When chalcopyrite CdSnAs2 is calculated with GGA-PBEsol, the conventional cell volume is 448.4 Å³ and the number of formula units Z is 4.
We ran r²SCAN on TaNb3Ir2Al6 [P3m1] and found that its conventional cell volume is 184.6 Å³ and its number of formula units Z is 1.